{"compound": "Pt2CoPdNi4Si4", "space_group": "Fmm2", "method": "GGA-PBEsol", "cell volume [Å³]": 581.9, "number of formula units Z": 4}
{"compound": "Sc₃Cu₂Zn₄", "space_group": "#12", "method": "r²SCAN", "unit cell volume [Å³]": 296.1, "number of formula units Z": 2}
{"compound": "ordered InSb₀.₆As₀.₄", "space_group": "#5", "method": "GGA-PBEsol", "volume of the unit cell [Å³]": 638.2, "number of atoms in the cell": 20}
{"compound": "ordered Cd₀.₅Hg₀.₂₅Zn₀.₂₅Te", "space_group": "#156", "method": "HSE", "cell volume [Å³]": 270.2, "number of atoms in the cell": 8}
{"compound": "LaPd₃Au₂", "space_group": "#191", "method": "MACE-MPA-0 (machine-learned potential)", "unit cell volume (6 atoms) [Å³]": 119.8}
{"compound": "CeFe₄Al₈", "space_group": "#139", "method": "r²SCAN", "conventional cell volume (26 atoms) [Å³]": 385.8}
{"compound": "cupric molybdate-III", "method": "GGA-PBEsol", "remark": "not the ground state", "volume of the conventional unit cell [Å³]": 131.8, "number of formula units Z": 2}
{"compound": "RuRh₄Ti₅", "space_group": "#123", "method": "r²SCAN", "cell volume V [Å³]": 146.7, "number of atoms in the cell": 10}